According to r2SCAN+D3(BJ), Bi2S2Se (C2/m) has a cell volume V (10 atoms) of 271.1 Å³.
According to HSE06, Ga2AuZnBa (Imm2) has a cell volume V (10 atoms) of 227.3 Å³ and a volume per atom of 22.73 Å³.
According to r²SCAN, SrBa2SiO5 (I4/mcm) has a cell volume V of 578.8 Å³ and a number of atoms in the cell of 36.
At the vdW-DF2 level, AlTlO2 (P6_3/mmc) shows a cell volume V (8 atoms) of 114.8 Å³.
According to PBEsol+U, half-Heusler BiNiSc has a cell volume V of 229.1 Å³ and a number of formula units Z of 4.
According to PET-OMat-S (machine-learned potential), Al10MoW (P312) has a cell volume V of 184.6 Å³, a number of formula units Z of 1 and a volume per atom of 15.38 Å³.
At the PET-OMat-S (machine-learned potential) level, Fe2CaP2 (I4/mmm) shows a cell volume V (Z = 2) of 144.5 Å³ and a volume per atom of 14.45 Å³.
At the CHGNet 0.3.0+D3(BJ) (machine-learned potential) level, β-oxygen (R-3m) (remark: doubtful: it relaxed to a cell whose proportions differ from the given one's by over 8%) shows a cell volume V (hexagonal axes, 6 atoms) of 126.0 Å³.
According to rev-vdW-DF2, GeBi2Te4 (R-3m) has a cell volume V (hexagonal axes, 21 atoms) of 682.0 Å³ and a volume per atom of 32.48 Å³.
According to r²SCAN, SnMn4Mg4Si2Ge (I4mm) has a cell volume V of 432.1 Å³, a number of formula units Z of 2 and a volume per atom of 18.01 Å³.
According to PET-MAD-S 1.6 (machine-learned potential), ordered W0.5Mo0.5Se3 (P4/mmm) has a cell volume V of 234.3 Å³ and a number of atoms in the cell of 8.
According to r²SCAN, TiWTc2 (Fm-3m) has a cell volume V of 238.4 Å³ and a number of formula units Z of 4.
At the GGA-PBEsol level, Pd2Pt2Fe7Mn3 (P4mm) (remark: not the ground state; doubtful: the cells may be in different spin or electronic states, so their differences needn't come from the stated change) shows a cell volume V of 176.5 Å³, a number of atoms in the cell of 14 and a volume per atom of 12.61 Å³.
At the r2SCAN+rVV10 level, Ba7Ga4Sb9 (Pmmn) shows a cell volume V (40 atoms) of 1401 Å³.
According to rVV10, SnIn2F4 (I4/mmm) has a cell volume V (Z = 2) of 268.2 Å³.
At the r²SCAN level, TcRuBiO6 (P-31c) shows a cell volume V (18 atoms) of 231.5 Å³.